First-principles data

At the r2SCAN+U level, RuMnLi2O6 (C2) shows an E above hull of 79 meV/atom and a calculated density of 4.25 g cm⁻³.
According to r2SCAN, CsSbTeO6 (Imma) has an E above hull of 0.0 meV/atom, an atomization energy per atom of 4.03 eV atom⁻¹, a calculated density of 5.93 g cm⁻³ and a SOC-corrected formation energy of -1.516 eV atom⁻¹.
According to r2SCAN+rVV10, C19H18ClNO (P-1) has an E above hull of 174 meV/atom, an atomization energy per atom of 5.05 eV atom⁻¹ and a calculated density of 1.41 g cm⁻³.
According to r2SCAN+rVV10, ZnYCsTe3 (Cmcm) has an E above hull of 0.0 meV/atom, an atomization energy per atom of 3.70 eV atom⁻¹, a calculated density of 5.21 g cm⁻³ and a SOC-corrected formation energy of -1.306 eV atom⁻¹. In the lab, ZnYCsTe3 (Cmcm) shows a density of 5.229 g/cm³ (orthorhombic, 153 K, X-ray density).
At the r2SCAN+rVV10 level, C9H14BrNO (Cc) shows an E above hull of 224 meV/atom, an atomization energy per atom of 4.41 eV atom⁻¹ and a calculated density of 1.76 g cm⁻³.
At the r2SCAN+U level, RbScPuBr6 (P-31c) shows an E above hull of 5 meV/atom and a calculated density of 4.05 g cm⁻³.
According to r2SCAN+U+rVV10, MnAgCsCl4 (P21/m) has an E above hull of 78 meV/atom and a calculated density of 3.71 g cm⁻³.
At the r2SCAN level, Ca8P5Br (I-4) shows an E above hull of 0.0 meV/atom, an atomization energy per atom of 3.96 eV atom⁻¹ and a calculated density of 2.72 g cm⁻³.
According to r2SCAN+U, CrAlNa2F8 (Cmmm) has an E above hull of 49 meV/atom and a calculated density of 3.18 g cm⁻³.
At the r2SCAN+rVV10 level, ThLiRbSe3 (Cmcm) shows an E above hull of 0.0 meV/atom, an atomization energy per atom of 4.62 eV atom⁻¹, a calculated density of 5.29 g cm⁻³ and a SOC-corrected formation energy of -1.803 eV atom⁻¹.
According to r2SCAN+rVV10, C14H14B2N2NiO8S4 (P-1) has an E above hull of 224 meV/atom, an atomization energy per atom of 5.03 eV atom⁻¹ and a calculated density of 1.90 g cm⁻³.
According to r2SCAN, Ag2RbPO4 (I-42m) has an E above hull of 0.0 meV/atom, an atomization energy per atom of 4.27 eV atom⁻¹ and a calculated density of 5.50 g cm⁻³.
At the r2SCAN level, CrRb2CsH6 (Fm-3m) shows an E above hull of 35 meV/atom, an atomization energy per atom of 2.22 eV atom⁻¹ and a calculated density of 3.24 g cm⁻³.
At the r2SCAN+rVV10 level, BaAgTl2Br5 (Cmc21) shows an E above hull of 40 meV/atom, an atomization energy per atom of 3.29 eV atom⁻¹, a calculated density of 6.10 g cm⁻³ and a SOC-corrected formation energy of -1.302 eV atom⁻¹.
At the r2SCAN+U level, Ti2Rb5F12 (P1) shows an E above hull of 35 meV/atom and a calculated density of 3.41 g cm⁻³.
At the r2SCAN+rVV10 level, Tl4OBr2 (P21/m) shows an E above hull of 13 meV/atom, an atomization energy per atom of 3.00 eV atom⁻¹, a calculated density of 7.97 g cm⁻³ and a SOC-corrected formation energy of -0.747 eV atom⁻¹.